DFT results

- monoclinic KDyC2O6 in #15, (001) surface, top layer O, then O and O, from the bulk band edges: hybrid DFT (HSE06) (remark: 4f levels left out) surface ionisation energy 7.85 eV